crystal	space group	functional	result
LiNiMnO4	Imma	r2SCAN meta-GGA	conventional cell volume (28 atoms) 265.4 Å³
Mo1 Ni2 Ru3	Amm2	PET-OMat-S (machine-learned potential)	unit-cell volume (Z = 2) 158.5 Å³; volume per atom 13.21 Å³
Ge1 O3 Sn1	Cmcm	MACE-MPA-0 (machine-learned potential)	volume of the unit cell 290.3 Å³; number of formula units Z 4; volume per atom 14.51 Å³
Mo2 S5 Te3 W2	Cm	PET-OMat-S+D3(BJ) (machine-learned potential)	volume of the unit cell 501.4 Å³; number of formula units Z 2
hexagonal ZnTe	P6<sub>3</sub>mc	MACE-MPA-0 (machine-learned potential)	unit cell volume (Z = 2) 119.7 Å³
Ge1 In1 Sr1 Zn2	I4mm	r2SCAN meta-GGA	unit cell volume 220.6 Å³; number of atoms in the cell 10
Ga1 K1 O4 Si1	P6<sub>3</sub>	SevenNet-l3i5 (machine-learned potential)	conventional cell volume 216.0 Å³; number of atoms in the cell 14
Ag1 Mg2 Zr2	I4/mmm	HSE03	cell volume 213.7 Å³; number of atoms in the cell 10
Al2 Pt1 Ru1	Fmm2	PET-MAD-S 1.6 (machine-learned potential)	unit cell volume (64 atoms) 875.9 Å³; volume per atom 13.69 Å³
Cl2 O1 V2	I4/mmm	r²SCAN+rVV10	cell volume V (Z = 2) 173.0 Å³
Be1 Mg3 O4	I-42m	DFT (PBEsol)	volume of the unit cell (16 atoms) 167.7 Å³
Cr1 Nb10 Te16 Zr1	Pm	r2SCAN meta-GGA	conventional cell volume 756.0 Å³; number of formula units Z 1
Ga1 Ge4 Rb12 S18 V1	Cm	r²SCAN+rVV10	volume of the conventional unit cell (72 atoms) 2161 Å³
P2 Sc1 Zr1	I4<sub>1</sub>/amd	r2SCAN meta-GGA	unit-cell volume (Z = 4) 297.1 Å³; volume per atom 18.57 Å³
LaNbO4	I41/a	SevenNet-l3i5 (machine-learned potential)	unit cell volume 348.6 Å³; number of formula units Z 4; volume per atom 14.52 Å³
Ag1 Lu1 S1 Se1	R-3m	r2SCAN meta-GGA	conventional cell volume (hexagonal axes) 539.2 Å³; number of formula units Z 6
C3 Ge1 Sn1	R3m	PET-OMat-S (machine-learned potential)	volume of the unit cell (hexagonal axes, Z = 6) 383.2 Å³
As2 Be1 Ge1	R3m	PET-MAD-S 1.6 (machine-learned potential)	unit cell volume (hexagonal axes) 239.8 Å³; number of atoms in the cell 12; volume per atom 19.98 Å³
Ac1 Ba1 Br1 O2	I4mm	r2SCAN meta-GGA	unit cell volume 254.5 Å³; number of formula units Z 2
Au4 K1 Nb2 S8 Tl1	Pm	PET-MAD-S 1.6 (machine-learned potential)	cell volume 426.1 Å³; number of atoms in the cell 16
LiCa2AgP2	P-6m2	LC-ωPBE	unit cell volume 118.6 Å³; number of formula units Z 1
As1 B1 Mg4 Se4	P3m1	r²SCAN+rVV10	volume of the conventional unit cell 1506 Å³; number of formula units Z 8
Er1 Na1 O6 Ti2	Pmn2<sub>1</sub>	r2SCAN meta-GGA	volume of the unit cell (Z = 2) 216.8 Å³
Ag3 Au1 Te2	I4<sub>1</sub>32	r2SCAN meta-GGA	conventional cell volume (Z = 8) 1147 Å³